Within r²SCAN, Ag2Au3Ge (space group Cmmm) is found to have a N(E$_{F}$) of 0.30 per eV per atom.